Calculated properties

Formula	Space group	Theory	Result
CuLa2Mg4Ni	#38	DFT-r2SCAN	free-carrier plasma frequency 3.0 eV; rms Fermi velocity √⟨v_F²⟩ 0.40 ×10⁶ m/s; ħω_ln 11 meV; ħω̄_2 15 meV; λ⟨(ħω)²⟩ 76 meV²; phonon energy at 50% of the integrated e-ph coupling strength λ 10 meV
Ca2Ir3Zr	#194	PBEsol + spin-orbit coupling	free-carrier plasma frequency 2.6 eV; rms Fermi velocity √⟨v_F²⟩ 0.24 ×10⁶ m/s; D(EF) including both spins 0.89 per eV per atom; electron–phonon coupling constant λ 1.34; transport electron-phonon coupling constant 1.23; phonon energy at which the cumulative transport electron-phonon coupling reaches half its total 8.2 meV